First-principles data

Compound; Space group; Case; Method; Remark; Result
Ga3BP3Sb; P3m1; -; PET-OMAD-S (machine-learned potential); -; "elastic constant C44 29.69 GPa; Poisson's ratio (Hill average) 0.310; Vickers hardness (empirical estimate) 5.109 GPa; longitudinal speed of sound in a polycrystal 5.154 km/s; transverse speed of sound in a polycrystal 2.703 km/s; elastic Debye temperature 334.5 K"
ScSbFe2O6; R3; -; PET-OMat-S (machine-learned potential); not the ground state; "elastic constant C44 70.28 GPa; Poisson's ratio (Hill average) 0.311; longitudinal speed of sound in a polycrystal 6.913 km/s; transverse speed of sound in a polycrystal 3.623 km/s; elastic Debye temperature 530.9 K"
GaAsO4; I-4; -; PET-OMat-S (machine-learned potential); -; "elastic constant C44 24.06 GPa; Poisson's ratio (Hill average) 0.211; longitudinal speed of sound in a polycrystal 3.752 km/s; transverse speed of sound in a polycrystal 2.270 km/s; elastic Debye temperature 290.3 K"
SrPd4Bi2; P4_2/mnm; -; PET-OMat-S (machine-learned potential); -; "elastic constant C44 29.35 GPa; Poisson's ratio (Hill average) 0.376; longitudinal speed of sound in a polycrystal 3.332 km/s; transverse speed of sound in a polycrystal 1.486 km/s; elastic Debye temperature 178.3 K"
NbWMo2; P4/mmm; -; MACE-MPA-0 (machine-learned potential); -; "elastic constant C44 89.38 GPa; Poisson's ratio (Hill average) 0.325; longitudinal speed of sound in a polycrystal 6.212 km/s; transverse speed of sound in a polycrystal 3.162 km/s; elastic Debye temperature 414.8 K"
In3Al4AsSb6; R3m; -; PET-OMAD-S (machine-learned potential); -; "elastic constant C44 22.01 GPa; Poisson's ratio (Hill average) 0.278; Vickers hardness (empirical estimate) 3.818 GPa; longitudinal speed of sound in a polycrystal 4.101 km/s; transverse speed of sound in a polycrystal 2.273 km/s; elastic Debye temperature 241.3 K"
TiRuIrSn; I-4m2; -; PET-OMAD-S (machine-learned potential); -; "elastic constant C44 110.7 GPa; Poisson's ratio (Hill average) 0.294; longitudinal speed of sound in a polycrystal 5.330 km/s; transverse speed of sound in a polycrystal 2.878 km/s; elastic Debye temperature 385.2 K"
ScTaP; P4/nmm; -; MACE-MPA-0 (machine-learned potential); -; "elastic constant C44 70.71 GPa; Poisson's ratio (Hill average) 0.363"
CrRh6Ru; P4/mmm; -; SevenNet-l3i5 (machine-learned potential); -; "elastic constant C44 153.3 GPa; Poisson's ratio (Hill average) 0.321; longitudinal speed of sound in a polycrystal 5.886 km/s; transverse speed of sound in a polycrystal 3.025 km/s; elastic Debye temperature 418.6 K"
Pt2AuCu; R-3m; -; PET-OMAD-S (machine-learned potential); -; "elastic constant C44 31.47 GPa; Poisson's ratio (Hill average) 0.377; longitudinal speed of sound in a polycrystal 3.934 km/s; transverse speed of sound in a polycrystal 1.746 km/s; elastic Debye temperature 239.5 K"
Ti2GaAl3; R-3m; on the lattice of Hf2GaAl3; DFT-r2SCAN; -; "elastic constant C44 80.58 GPa; Poisson's ratio (Hill average) 0.144; longitudinal speed of sound in a polycrystal 6.936 km/s; transverse speed of sound in a polycrystal 4.472 km/s; elastic Debye temperature 569.7 K"
CsAgCdSe2; I-4m2; -; SevenNet-0 (machine-learned potential); -; "elastic constant C44 5.63 GPa; Poisson's ratio (Hill average) 0.298; longitudinal speed of sound in a polycrystal 2.058 km/s; transverse speed of sound in a polycrystal 1.103 km/s; elastic Debye temperature 116.9 K"